Simulation summary

Q: What does DFT (r2SCAN) give for Sc7As2Te2 (Imm2, no. 44)?
A: The 450 nm reflectance is 33 %, the 550 nm reflectance is 36 %, the 633 nm reflectance is 39 % and the 650 nm reflectance is 39 %.

Task: estimate the the RPA on formation and cohesion (on r2SCAN's orbitals) result for SrHfP2 (R-3m).
Answer: formation energy in the random phase approximation -1.32 eV/atom and cohesive energy in the random-phase approximation 4.96 eV/atom

Task: estimate the r2SCAN+rVV10 result for C2221 Y3TaO7(010) on I4/mmm CaO2(001).
Answer: work of separation (WoS) 0.91 J/m², minimum distance across the interface d_min 2.17 Å and dipole-induced potential shift at the interface 0.74 eV

Q: What does DFT (r2SCAN) give for La3Pd7Au2 (R-3m, no. 166)?
A: The 5d orbital population per Au atom (occupied states) is 9.6 and the occupied Au 5d band centre relative to EF is -4.82 eV.

Task: estimate the DFT-PBEsol result for chalcopyrite MgGeSb2.
Answer: lowest zone-center optical phonon frequency (negative if imaginary) 37.09 cm⁻¹

Task: estimate the r2SCAN+rVV10 result for C19H16N2 (P-1, no. 2).
Answer: electron band mass 2.80 m0

Task: estimate the PBEsol+SOC result for TiTaC2 (P4/mmm).
Answer: energy below which phonons contribute half of the electrical resistivity at 77 K 19 meV

Q: What does DFT (r2SCAN) give for Hf2AlC MAX phase?
A: The density ρ is 9.94 g/cc, the formation energy with respect to competing phases is 24 meV per atom, the crystal binding energy relative to isolated atoms is 6.75 eV/atom and the density of states at the Fermi energy is 0.27 per eV per atom.
In the lab, it shows a density of 9.94 g/cm³ (theoretical density from lattice parameters).

Q: What does DFT (r2SCAN) give for SrLaPt2 (P21/m, no. 11)?
A: The Vzz(Sr) is -2.51 ×10²¹ V/m², the Sr-site field-gradient asymmetry parameter is 0.46, the magnitude of CQ(Sr) is 18.5 MHz, the highest NQR transition frequency for Sr is 3.03 MHz and the Vzz(La) is 1.17 ×10²¹ V/m².

Q: What does DFT (r2SCAN) give for Nb2MnSi3 (P63/mmc, no. 194)?
A: The magnetization is 0.16 T and the spin polarization at the Fermi level is -15 %.

Q: What does r2SCAN and HSE06 give for Dy2Cu(SO4)2(TeO3)2 (P-1, no. 2)?
A: The static dielectric constant is 9.2.

Q: What does r2SCAN+rVV10 give for a Pna21 LiB3O5(100)/R-3c LaAlO3(11-20) stack?
A: The work of separation (WoS) is 1.52 J/m², the minimum distance across the interface d_min is 1.45 Å and the dipole-induced potential shift at the interface is 0.15 eV.

Task: estimate the r2SCAN+rVV10 result for C12H18N4NiO3 (P-1).
Answer: enthalpy of formation -0.26 eV/atom

Task: estimate the DFT (r2SCAN) result for DyPtSi (Pnma, no. 62).
Answer: ⟨q_Bader⟩(Dy) 1.67 e, ⟨q_Bader⟩(Pt) -1.73 e and ⟨q_Bader⟩(Si) 0.06 e

Task: estimate the DFT (r2SCAN) result for Zr4BN2 (Cmcm, no. 63).
Answer: unscreened Drude plasma energy 2.87 eV, lowest principal unscreened plasma frequency 2.59 eV, lowest plasmon energy 17.34 eV, solar absorptance of an opaque sample 47 %, visible transmittance T_vis at a film thickness of 10 nm 31 % and bandwidth of hyperbolic dispersion 0.00 eV

Task: estimate the DFT (r2SCAN) result for TiPd2Zn (I4/mmm, no. 139).
Answer: magnitude of CQ(Pd) 39.9 MHz, highest NQR transition frequency for Pd 12.0 MHz, Vzz(Zn) -0.77 ×10²¹ V/m², Zn-site field-gradient asymmetry parameter 0.00, magnitude of CQ(Zn) 2.28 MHz and highest NQR transition frequency for Zn 0.685 MHz

Task: estimate the hybrid DFT (HSE06) result for a defect pair of a calcium atom occupying an aluminum lattice site and a zinc atom occupying an aluminum lattice site in alpha-alumina (remark: the host may rearrange around Ca_Al–Zn_Al(+2); shallow levels aren't counted).
Answer: most positive stable net charge 2 e

Task: estimate the DFT (r2SCAN) result for Tl6OSe2 (C2/m, no. 12).
Answer: Eg (r2SCAN, no SOC) 0.11 eV

Task: estimate the r2SCAN+U result for double perovskite Ca2CoWO6 (600 K).
Answer: size of cubic forces relative to harmonic forces in per cent for classical thermal motion 22, four-phonon share of heat-carrying phonon scattering in per cent 12 and percentage of κ_lat carried by phonon coherences 28

Task: estimate the DFT (r2SCAN) result for AgPtF4 (I4/mcm, no. 140).
Answer: Vzz(Ag) -2.06 ×10²¹ V/m², Ag-site field-gradient asymmetry parameter 0.00, Vzz(F) 16.9 ×10²¹ V/m² and F-site field-gradient asymmetry parameter 0.13

Q: What does r2SCAN+rVV10 give for Sr2ZnAs2 (Ibam) (at 600 K)?
A: The κL along a is 1.1 W m-1 K-1, the κ_lat (b axis) is 1.0 W m-1 K-1 and the κL,c is 1.3 W m-1 K-1.

Q: What does hybrid DFT (HSE06) give for Fe2O(CO3)2 (C2/c, no. 15)?
A: The computed energy band gap is 4.04 eV.

Q: What does r2SCAN+U give for tetragonal perovskite bismuth cobaltite?
A: The compression modulus is 89 GPa.

Q: What does DFT (r2SCAN) give for Sc2PtAuGe2 (P3m1, no. 156)?
A: The single-crystal elastic constant C11 is 215 GPa, the single-crystal elastic constant C12 is 144 GPa, the single-crystal elastic constant C13 is 69.8 GPa, the single-crystal elastic constant C33 is 166 GPa, the single-crystal elastic constant C44 is 63.8 GPa and the single-crystal elastic constant C14 is 3.1 GPa.

Task: estimate the hybrid DFT (HSE06) result for Cu3TiS4 (P-43m).
Answer: computed band gap in one spin channel 2.11 eV

Q: What does DFT (r2SCAN) give for In3GaAl2Sb5P (Cm, no. 8)?
A: The average Sb-site bond length (4 nearest neighbors) is 2.738 Å.

Task: estimate the DFT (r2SCAN) result for MgPd5S (P4/mmm, no. 123).
Answer: 4d orbital population per Pd atom (occupied states) 9.3, occupied Pd 4d band centre relative to EF -2.91 eV, 3p orbital population per S atom (occupied states) 4.3 and occupied S 3p band centre relative to EF -6.17 eV

Task: estimate the r2SCAN+rVV10 shifted to the HSE06 gap result for SnNSe (P21/c, no. 14).
Answer: computed absorption onset relative to the band gap 0.03 eV, direct optical absorption onset E_onset at 10 μm⁻¹ 1.95 eV and ideal solar conversion efficiency of a 0.5 micron thick PV cell without phonon-assisted absorption 31.2 %

Task: estimate the DFT (r2SCAN) result for HfCoNiZn (F-43m).
Answer: shear modulus 71.9 GPa, modulus of elasticity 188 GPa, Poisson's ratio ν 0.31, density ρ 11 g/cc, B 161 GPa and AU 0.57

Q: What does r2SCAN+SOC give for Sr3Ga2P4 (Pnnm) (remark: The undoped crystal's own electrons and holes change the coefficient by 10 μV/K or more up to 10¹⁹ per cm³ at 900 K, and the second set's often at heavier doping and lower temperature too. Those values hang on the gap, and on giving electrons and holes the same relaxation time. r2SCAN usually makes a gap too narrow. HSE06 gives these bands a gap of 1.20 eV)?
A: The Seebeck coefficient α at 600 K without doping is -159 μV/K and the Seebeck coefficient α at 900 K without doping is -152 μV/K.

Q: What does PBEsol+DMFT give for ordered Mn3Al0.5Ga0.5 (P-4m2, no. 115) (keeping the V6AlGa lattice)?
A: The largest local d moment surviving at long times in the paramagnet is 2.735 μ_B and the maximum equal-time d-shell moment is 3.163 μ_B.

Task: estimate the DFT (r2SCAN) result for Nb2VN3 (P-62m, no. 189).
Answer: atomic volume 10.9 A^3/atom